K2TiF5 [Pnma] / r²SCAN+U / Pugh ratio (K/G) 2.02 / longitudinal acoustic velocity 4.67 km s⁻¹ / sound velocity vT (shear mode) 2.55 km s⁻¹ / average sound speed v_avg 2.85 km s⁻¹ / Debye temp. 342 K / lower limit of lattice thermal conductivity 0.89 W m⁻¹ K⁻¹
VRbP2S7 [C2] / r²SCAN+rVV10 / Pugh ratio (K/G) 1.70 / longitudinal acoustic velocity 3.97 km s⁻¹ / sound velocity vT (shear mode) 2.28 km s⁻¹ / average sound speed v_avg 2.53 km s⁻¹ / Debye temp. 262 K / lower limit of lattice thermal conductivity 0.57 W m⁻¹ K⁻¹